{"formula": "CNTiW", "sg": "#31", "xc": "DFT-PBEsol", "energy of formation [eV/atom]": -0.75}
{"formula": "Ga2GeSe", "sg": "#122", "xc": "QSGW with the vertex", "band gap by QSGW with the vertex [eV]": 1.45, "least direct gap by QSGW with the vertex [eV]": 1.45}
{"formula": "W2SeS3", "sg": "P-6m2", "xc": "DFT (r2SCAN)", "remark": "signs depend on the cell's orientation", "second-harmonic coefficient (d22) [pm/V]": 4.33}
{"formula": "Zr10CoPd10Pb9Bi", "sg": "Pmm2", "xc": "DFT (r2SCAN)", "bulk modulus [GPa]": 118}
{"formula": "CaNiO2", "sg": "#166", "xc": "r²SCAN+U", "bulk modulus [GPa]": 155}
{"formula": "Nb2TaTc3", "sg": "#123", "xc": "DFT (r2SCAN)", "colour CIELAB (L*)": 83, "colour CIELAB (a*)": 2, "colour CIELAB (b*)": 5, "colour CIELAB (C*)": 5}
{"formula": "In4IrNiY2", "sg": "#38", "xc": "DFT (r2SCAN)", "mean Bader charge (Y) [e]": 1.66, "mean Bader charge (Ni) [e]": -0.94, "mean Bader charge (Ir) [e]": -1.75, "mean Bader charge (In) [e]": -0.16}
{"formula": "C2CuSnTi4", "sg": "#187", "xc": "DFT (r2SCAN)", "site moments (Cu) [μB]": 0.06}